Calculated properties

1. monoclinic AlGaTe3 in Cc, No. 9, point defect F_{Te}, crystallographic site 4a located at 0.4, 0.08, 0.65: r²SCAN+rVV10 with HSE06 band edges (remark: further charges may be stable) (+1/−1) thermodynamic transition level above the valence band edge 0.63 eV, (+1/−1) thermodynamic transition level below the conduction band edge 0.77 eV
2. orthorhombic strontium orthogermanate (Sr2GeO4) in Pna2_1, No. 33, point defect O_{i}: DD-RSH-CAM (remark: further charges may be stable) (+2/0) thermodynamic transition level above the valence band edge 2.08 eV, (+2/0) thermodynamic transition level below the conduction band edge 5.30 eV, (0/−2) thermodynamic transition level above the valence band edge 3.99 eV, (0/−2) thermodynamic transition level below the conduction band edge 3.39 eV
3. zinc-blende cadmium monosulfide in F-43m, No. 216, point defect Ta_{i}: DD-RSH-CAM (remark: further charges may be stable) (+2/+1) thermodynamic transition level above the valence band edge 2.19 eV, (+2/+1) thermodynamic transition level below the conduction band edge 0.49 eV
4. zinc-blende ZnSe, V_{Zn}-V_{Zn} pair: r²SCAN (remark: v_Zn–v_Zn can rearrange into a lower defect) (−2/−3) thermodynamic transition level above the valence band edge 0.99 eV, (−3/−4) thermodynamic transition level above the valence band edge 1.84 eV
5. Zn3WN4 in Pmn21, Zn vacancy, site 2a at 0 0.17 0: HSE06 (remark: further charges may be stable) (−1/−2) thermodynamic transition level above the valence band edge 0.77 eV, (−1/−2) thermodynamic transition level below the conduction band edge 3.08 eV
6. orthorhombic Ba2SiO4 in Pnma, interstitial Si: HSE06 (+4/+2) thermodynamic transition level above the valence band edge 3.25 eV, (+4/+2) thermodynamic transition level below the conduction band edge 3.17 eV, (+2/+1) thermodynamic transition level above the valence band edge 3.70 eV, (+2/+1) thermodynamic transition level below the conduction band edge 2.72 eV, (+1/0) thermodynamic transition level above the valence band edge 4.36 eV, (+1/0) thermodynamic transition level below the conduction band edge 2.06 eV
7. orthorhombic hafnium(IV) oxide (HfO2) in Pca2_1, No. 29, point defect F_{i}: r²SCAN with HSE06 band edges (+1/−1) thermodynamic transition level above the valence band edge 1.58 eV, (+1/−1) thermodynamic transition level below the conduction band edge 4.51 eV
8. triclinic potassium orthostannate (K4SnO4) in P-1, No. 2, point defect Cl_{O}, atomic position 2i: 0.13, 0.66, 0.58: HSE06 (+1/0) thermodynamic transition level above the valence band edge 3.20 eV, (+1/0) thermodynamic transition level below the conduction band edge 0.81 eV, (0/−1) thermodynamic transition level above the valence band edge 3.40 eV, (0/−1) thermodynamic transition level below the conduction band edge 0.61 eV